Computed values

compound & space group & theory & result \\
\hline
La3 Mg1 Pt8 & No. 160 & r²SCAN & DOS(E$_{F}$) (with SOC) 0.45 per eV per atom; cohesion energy calculated with SO coupling 5.58 eV per atom \\
Al1 Fe4 Sn2 V1 & No. 166 & PBEsol & compression modulus 207 GPa \\
Au3 Cu3 Hf3 Ti2 Zr1 & No. 35 & HSE06 & density of states within about 0.4 eV of the Fermi energy 0.424 states/eV per atom; mixing energy relative to HfTiAuCu and HfZrAuCu in the P4mm structure 9.243 meV atom⁻¹ \\
Sr2MnNi3As4 & P-4m2 & r²SCAN & arsenic 4p occupation number per atom 4.1; centre of gravity of the occupied As 4p states with respect to the Fermi energy -3.66 eV \\